Calculated properties

Compound  Space group  System  Theory  Remark  Result
Zr3Ta3N  Fd-3m  -  DFT (r2SCAN)  -  colour CIELAB (L*) 78; colour CIELAB (a*) 1; colour CIELAB (b*) -3; colour CIELAB (C*) 3
AgIn3P2Te2  Cm  -  DFT (r2SCAN)  -  volume 29.6 Å³ per atom
TiMo2Al9  Fmmm  -  DFT (r2SCAN)  -  lowest optical phonon at the zone centre (negative if imaginary) 98.68 cm⁻¹
VCr2Ir5  Immm  -  DFT (r2SCAN)  -  plasma frequency 5.46 eV; rms Fermi velocity 4.87 ×10⁵ m/s; resistivity times mean free path 9.07 ×10⁻¹⁶ Ω m²; lowest plasma frequency 5.20 eV; highest plasma frequency 5.84 eV; resistivity times mean free path along best axis 8.08 ×10⁻¹⁶ Ω m²
Mo2Si  I4/mcm  O_i  DFT (r2SCAN)  -  binding energy of one added O atom 0.88 eV; volume that one added O atom takes up 9.7 Å³; change of the cell's net moment with one O atom added 0.00 μB
Sc8CoAl2  Immm  -  DFT (r2SCAN)  -  elastic constant (C44) 30.4 GPa; elastic constant (C55) 55.9 GPa; elastic constant (C66) 40.6 GPa
TiNiCuIn  F-43m  -  DFT (r2SCAN)  -  bulk modulus 150 GPa
BaAu6Ge3  R3  -  DFT (r2SCAN)  -  reflectance (450 nm) 57 %; reflectance (550 nm) 59 %; reflectance (633 nm) 59 %; reflectance (650 nm) 58 %
MoZn7  Fm-3m  -  DFT (r2SCAN)  -  volume 14.3 Å³ per atom
Ag2PbMnF8  P2/m  -  r2SCAN+U  -  calculated band gap 0.99 eV
TiFe14Ge  Cmmm  -  DFT (r2SCAN)  -  magnetisation 2.08 T; spin polarisation at Fermi level -38 %
a-O0.6667Te0.3333  -  Cl_O  hybrid DFT (HSE06)  this method missed its lab check; a learned potential made the glass  standard deviation over sites of the vertical level above valence band (charge 0 to +1) 0.40 eV; standard deviation over sites of the vertical level above valence band (charge 0 to -1) 0.44 eV
P63/m Nb3Te4 (10-10) on P2/c Lu2WO6 (001)  -  -  r2SCAN+rVV10  this method failed a lab check: work of separation  work of separation 1.34 J/m²
Hf2Ta4C3As3  C2/c  -  DFT (r2SCAN)  -  electrons per atom (filled shells, Hf 5d) 3.1; electrons per atom (filled shells, Ta 5d) 3.9; band centre from the Fermi level (filled shells, Ta 5d) -3.84 eV; electrons per atom (filled shells, C 2p) 3.3; band centre from the Fermi level (filled shells, C 2p) -4.73 eV; electrons per atom (filled shells, As 4s) 1.5
SrHe2TiF6  Fm-3m  -  DFT-LDA  doubtful  mean electron mass 3.89 electron masses
Ti3Mo3Ge2Si  P-62m  ε_[0001] = +2%, uniaxial  hybrid DFT (HSE06)  -  volume 15.4 Å³ per atom
CsCeS2  R-3m  -  r2SCAN+rVV10  -  energy of formation -2.13 eV per atom
Li4VTe3O12  P2  -  DFT (r2SCAN)  -  nearest neighbours (Te–O) 1.89 Å; nearest neighbours (Li–O) 1.94 Å; nearest neighbours (V–O) 1.94 Å
BaZnOSe  Cmcm  -  hybrid DFT (HSE06)  -  electronic permittivity 4.95; refractive index 2.22; birefringence 0.171; reflectance below the gap 0.144; electronic polarisability 11.4 Å³ per formula unit
filled skutterudite LaRu4P12  -  -  DFT (r2SCAN)  -  states at the Fermi level 0.26 per eV per atom
Ca2AuZnN  P21/m  -  DFT (r2SCAN)  -  elastic constant (C46) 5.7 GPa
Cs2SeI4  I4/mmm  ε_biax = +3% in the (001) plane  DFT (r2SCAN)  -  calculated smallest direct gap 1.862 eV
Na5SiAs3  P21/c  -  DFT (r2SCAN)  -  electron density of states mass 2.0 m_e; effective density of conduction states at 300 K 7e+19 per cm³; distance to the next conduction band 0.00 eV; hole mass 1.9 m_e; hole density of states mass 3.8 m_e; effective density of valence states at 300 K 1.8e+20 per cm³
Mg2ScPd3  P4/mmm  ε_[110] = -1.5%, uniaxial  hybrid DFT (HSE06)  -  volume 16.5 Å³ per atom